Computed values

Crystal  Space group  Functional  Result
KSc2F7  Cmmm  r2SCAN  volume of the unit cell (Z = 2) 279.4 Å³; volume per atom 13.97 Å³
Hg$_{3}$ZnTe$_{4}$  Amm2, orthorhombic  PET-MAD-S 1.6 (machine-learned potential)  unit cell volume 538.3 Å³; number of formula units Z 2
K6Mg2O5  C2/m  r2SCAN  volume of the conventional unit cell 524.9 Å³; number of formula units Z 2
muriate of potash (KCl)  -  optB86b-vdW  cell volume 244.2 Å³; number of formula units Z 4; volume per atom 30.52 Å³
CaPd2In7  I4/mmm  PET-OMat-S (machine-learned potential)  unit cell volume (20 atoms) 478.4 Å³; volume per atom 23.92 Å³
InCu$_{2}$BSe$_{4}$  I$\bar{4}$, tetragonal  r2SCANh  cell volume 328.6 Å³; number of formula units Z 2
SnSiO$_{4}$  Cmmm, orthorhombic  PET-OMat-S (machine-learned potential)  conventional cell volume 122.7 Å³; number of formula units Z 2
Ba$_{3}$O$_{4}$  C2/m, monoclinic  r2SCAN  cell volume V 541.8 Å³; number of formula units Z 4
B1 strontium monosulfide  -  PBEsol  volume of the unit cell (Z = 4) 212.6 Å³
Sr2PtAl  R3m  HSE06  conventional cell volume (hexagonal axes, 12 atoms) 411.9 Å³
CoPt$_{3}$Fe$_{2}$  P4/mmm, tetragonal  EAM (force field)  unit cell volume (Z = 1) 77.07 Å³
Cu2SrO2  I41/amd  MACE-MPA-0 (machine-learned potential)  unit cell volume 301.5 Å³; number of atoms in the cell 20